DFT results

At the self-consistent phonons (a learned potential corrected by r2SCAN, on DFT's structure as the potential relaxed it when warm) level, orthorhombic Ti3GaN [Cmcm] (temperature: 300) shows a lowest static phonon frequency in the supercell at 300 K (SCPH, r2SCAN-corrected potential) of 75 cm⁻¹, a SCPH static frequency of the lowest cell-doubling phonon at 300 K with an r2SCAN-corrected MLIP of 85 cm⁻¹, a static ω(Γ) of the lowest optical branch at T = 300 K (SCPH, ML potential corrected to r2SCAN) of 138 cm⁻¹, an anharmonicity measure σ including zero-point motion at 300 K from SCPH with an r2SCAN-corrected potential of 0.16, an equilibrium volume at 300 K (SCPH, r2SCAN-corrected MLIP) of 13.66 Å3/atom and a vibrational free energy at 300 K from SCPH with an r2SCAN-corrected potential of 25.0 meV atom⁻¹.